Computed values

r2SCAN+U gives Bi2Fe2Al2O9 [Pbam] a Fe-site μ_spin magnitude (incl. SOC) of 3.73 μ_B.
r2SCAN+rVV10 predicts that Ag6ReBr12 [R-3] has a Re-site μ_spin magnitude (incl. SOC) of 1.50 μ_B and a net spin moment μS from a spin-orbit calculation of 1.03 μB per formula unit.
r2SCAN+rVV10 predicts that potassium uranium tin telluride (K₃USn₂Te₆) [C2/m] has a U-site μ_spin magnitude (incl. SOC) of 1.58 μ_B.
r2SCAN predicts that the Ta-Mn-Ir compound TaMnIr₂ [P4/mmm] has a Mn-site μ_spin magnitude (incl. SOC) of 3.45 μ_B.
r2SCAN+rVV10 predicts that manganese tin selenide (MnSn₄Se₅) [I4] has a Mn-site μ_spin magnitude (incl. SOC) of 4.39 μ_B.
r2SCAN+rVV10 predicts that cesium calcium plutonium chloride (Cs₄Ca₃PuCl₁₂) [Im3̄m] has a Pu-site μ_spin magnitude (incl. SOC) of 5.20 μ_B and a net spin moment μS from a spin-orbit calculation of 5.86 μB per formula unit.
r2SCAN predicts that Ca3NiPd2Pt6 [R-3m] has a Ni-site μ_spin magnitude (incl. SOC) of 0.56 μ_B.
r2SCAN+rVV10 predicts that sodium indium plutonium chloride (NaInPu₂Cl₈) [P2/m] has a Pu-site μ_spin magnitude (incl. SOC) of 4.52 μ_B.
r2SCAN gives ytterbium uranium nitride (YbU₄N₅) [R3̄m] an Yb-site μ_spin magnitude (incl. SOC) of 0.21 μ_B, a U-site μ_spin magnitude (incl. SOC) of 1.39 μ_B and a net spin moment μS from a spin-orbit calculation of 0.17 μB per formula unit.
r2SCAN predicts that neptunium zinc phosphide (NpZn₃P₃) [P6₃/mmc] has a Np-site μ_spin magnitude (incl. SOC) of 3.45 μ_B and a net spin moment μS from a spin-orbit calculation of 3.87 μB per formula unit.
r2SCAN predicts that copper manganese hafnium sulfide (CuMnHfS₄) [Imma] has a Mn-site μ_spin magnitude (incl. SOC) of 3.77 μ_B.
r2SCAN predicts that the Ti-Ta-Mo compound TiTa₂Mo [P4/mmm] has a Ti-site μ_spin magnitude (incl. SOC) of 0.52 μ_B.
r2SCAN+rVV10 predicts that lanthanum ytterbium selenide (LaYbSe₃) [Cmcm] has an Yb-site μ_spin magnitude (incl. SOC) of 0.57 μ_B.
r2SCAN predicts that the U-Rh-Ga compound U₄RhGa₁₂ [Im3̄m] has a U-site μ_spin magnitude (incl. SOC) of 2.15 μ_B.
r2SCAN+U gives barium tantalum molybdenum oxide (Ba₃Ta₂MoO₉) [P3̄m1] a Mo-site μ_spin magnitude (incl. SOC) of 1.57 μ_B and a net spin moment μS from a spin-orbit calculation of 2.02 μB per formula unit.
r2SCAN gives RbNaNpO4 [I4mm] a Np-site μ_spin magnitude (incl. SOC) of 0.86 μ_B.